First-principles data

At the r2SCAN+SOC level, YInVCl6 in P-31c shows a μ<sub>orb</sub> of V (spins ∥ c) of -0.025 Bohr magnetons and an orbital magnetic moment of vanadium with spins along [1 −1 0] of -0.025 Bohr magnetons.
At the r2SCAN+SOC level, Sc12Co6Te in Im-3 shows a Co orbital moment for magnetization along the a axis of 0.022 Bohr magnetons.
According to r2SCAN+SOC, Co2NiInC in P4/mmm has a Co orbital moment for magnetization along the a axis of 0.048 Bohr magnetons.
At the r2SCAN+SOC level, Fe<sub>14</sub>CoRu in Cmmm shows a Co orbital moment for magnetization along the a axis of 0.067 Bohr magnetons and a m<sub>orb</sub>(Co) for M ∥ b of 0.066 Bohr magnetons.